First-principles data

We ran r2SCAN on YGaTeO6 (space group P-31c) (at 600 K) and found that its size of cubic forces relative to harmonic forces in per cent for classical thermal motion is 18, its percentage contribution of four-phonon processes to the scattering of heat-carrying phonons is 5 and its percent of lattice heat conduction due to interband phonon tunneling is 10. When La3AuSiSe7 (space group P6_3) is calculated with r²SCAN+rVV10 (remark: without LO-TO splitting), the highest Γ-point phonon frequency is 440 cm⁻¹.